DFT results

compound & symmetry & functional & result \\
\hline
SrPdIn2 & Cmcm & r²SCAN & phonon entropy at 50 K 29.2 J/(mol K); phonon entropy at 100 K 76.8 J/(mol K); phonon entropy at 200 K 139.2 J/(mol K); phonon entropy at 298 K 178.0 J/(mol K); phonon entropy at 600 K 246.8 J/(mol K); phonon entropy at 1000 K 297.6 J/(mol K) \\
tetragonal LaNiPdSnSb & P4/nmm, tetragonal & r²SCAN & E_hull 9 meV/atom; cohesive energy E_c 4.54 eV/atom; electronic density of states at the Fermi level N(E_F) 0.40 per eV per atom; band value of the electronic specific heat coefficient 4.70 mJ/(mol K²); volumetric mass density 8.52 g/cm^3; ΔE_f with SOC -0.841 eV/atom \\
WNi5Zn4 & P4/mmm & r²SCAN & E_hull 23 meV/atom; cohesive energy E_c 3.90 eV/atom; electronic density of states at the Fermi level N(E_F) 0.40 per eV per atom; band value of the electronic specific heat coefficient 9.4 mJ/(mol K²); volumetric mass density 10.34 g/cm^3; ΔE_f with SOC -0.187 eV/atom \\
orthorhombic Ga₅P₃Se₃ & Pmc2₁, orthorhombic & r²SCAN+rVV10, harmonic & r2SCAN first phonon gap ω_top/ω_bottom (no gap = 1) 1.03; zero-point energy E_ZP from r2SCAN phonons 39.1 meV/atom; vibrational entropy S_vib at 298 K (r2SCAN) 332 J/(mol K) \\